| crystal | symmetry | functional | remark | magnetic moment [μB per formula unit] |
|---|---|---|---|---|
| MnFeCo2 | P4mm | DFT-r2SCAN | another spin order may be lower | 9.05 |
| MnPt14Sn | P4/mmm | DFT-HSE06 | another spin order may be lower | 7.84 |
| MgCdVO$_{4}$ | Cm | optB88-vdW | another spin order may be lower | 1.00 |
| SnMoO4 | I41md | DFT-r2SCAN | - | 2.00 |
| Y$_{2}$Mg$_{3}$ZrSi$_{4}$ | Amm2 | DFT-r2SCAN | - | 0.00 |
| Sr$_{2}$MgMn$_{2}$P$_{2}$O$_{2}$ | I4/mmm | DFT-r2SCAN | - | 0.00 |
| CsNi(CO$_{3}$)$_{2}$ | C2/c | r²SCAN+U | - | 1.0 |
| MgHg$_{2}$ZnSe$_{4}$ | I$\bar{4}$ | r²SCAN+rVV10 | - | 0.00 |
| LiVMoO$_{6}$ | Cm | r²SCAN+U | - | 0.00 |
| Y$_{7}$ScO$_{12}$ | R$\bar{3}$ | DFT-HSE06 | - | 0.00 |
| Sc$_{4}$Co$_{3}$Ga | P4/mmm | DFT-r2SCAN | other calculations of this phase find no net moment | 1.23 |
| wurtzite-derived Mg$_{2}$SbN$_{3}$ | - | r²SCAN+rVV10 | - | 0.00 |
| Cu3VO6 | P-1 | DFT-r2SCAN | - | 1.5 |
| Cu2MnGaTe4 | I-42m | r²SCAN+rVV10 | - | 4.0 |
| KSiHSe | C2/m | DFT-r2SCAN | - | 0.00 |
| Sr$_{5}$Ca$_{2}$Zn | Pbam | DFT-r2SCAN | - | 0.00 |
| Cs$_{2}$PtGe | Cmcm | r²SCAN+rVV10 | - | 0.00 |
| PbNbTe$_{6}$ | C2/m | r²SCAN+rVV10 | - | 0.00 |
| Pt$_{5}$Cu | Cmmm | DFT-r2SCAN | - | 0.00 |
| CaNiMoO(PO4)2 | Pnma | r²SCAN+U | - | 0.00 |
| Mn5Si2Al | I4/mmm | DFT-PBEsol | another spin order may be lower | 5.20 |
| c-In$_{2}$O$_{3}$ | - | DFT-r2SCAN | - | 0.00 |
| CeScSi | I4/mmm | DFT-PBE | - | 1.68 |
| MgMn$_{2}$H | I$\bar{4}$m2 | DFT-r2SCAN | - | 7.4 |
| KMnVO4 | Pc | r²SCAN+U | - | 0.00 |
| Rb$_{2}$CuInBr$_{6}$ | I4/m | r²SCAN+rVV10 | - | 0.00 |
| NpMn2Si2 | P4/mmm | rMS-RPBEl | doubtful; another spin order may be lower | 0.51 |
| ErTiSi | P4/nmm | r²SCAN+SOC | - | 3.50 |
| Ba3Ru2O9 | R-3m | DFT-r2SCAN | - | 0.00 |
| CsNi2CoO6 | P-31m | r²SCAN+U | - | 0.00 |
| Mg$_{2}$Co$_{2}$I | P6$_{3}$/mmc | DFT-r2SCAN | - | 0.00 |
| Hf$_{2}$MoO$_{6}$ | C2/m | DFT (LDA) | another spin order may be lower | 1.92 |